Calculated properties

compound & space group & functional & remark & result \\
\hline
hexagonal Mg4PI5 & P-62m & DFT (r2SCAN) & - & unit cell volume (10 atoms) 349.3 Å³ \\
trigonal MoNb2ZrS8 & P3m1 & optPBE-vdW & doubtful & cell volume 248.2 Å³; number of formula units Z 1 \\
tetragonal MgGaFe6 & P4/mmm & DFT (r2SCAN) & - & cell volume (8 atoms) 100.6 Å³ \\
cubic AlHfRh2 & Fm-3m & DFT (r2SCAN) & - & volume of the unit cell 245.6 Å³; number of atoms in the cell 16 \\
Pr & Fm-3m & DFT-PBEsol & - & unit cell volume (4 atoms) 90.75 Å³ \\
triclinic HgAg2Cl3I & P1 & PET-OMat-S (machine-learned potential) & - & unit cell volume (Z = 1) 229.7 Å³ \\
rhombohedral ZrHo3K3Se8 & R-3m & r2SCAN+rVV10 & - & volume of the unit cell (hexagonal axes) 1316 Å³; number of formula units Z 3 \\
tetragonal AlGaCdGeP4 & I-4 & DFT (r2SCAN) & - & volume of the conventional unit cell (Z = 2) 342.1 Å³ \\
mullite-type Al2Fe2Bi2O9 & - & r2SCAN+U & - & cell volume V (30 atoms) 381.0 Å³ \\
CuAg2InTiSe4 & P-42m & DFT-PBEsol & - & unit cell volume 230.2 Å³; number of formula units Z 1 \\
LaBiSc2O6 & Pmn21 & DFT (r2SCAN) & - & volume of the unit cell (20 atoms) 265.9 Å³ \\
L10 FeNi & - & EAM (force field) & - & cell volume 22.67 Å³; number of formula units Z 1 \\
monoclinic Pt2VSe6 & C2/m & PBE+D3(BJ) & - & unit cell volume 360.0 Å³; number of atoms in the cell 18 \\
Mo3Ag & Cmmm & DFT (LDA) & - & volume of the conventional unit cell (8 atoms) 122.0 Å³ \\
cubic Ga2PdLi & Fm-3m & DFT (r2SCAN) & - & unit cell volume (Z = 4) 227.8 Å³ \\
tetragonal VCa4O5 & I4/m & r2SCAN+U & - & cell volume V (20 atoms) 258.6 Å³ \\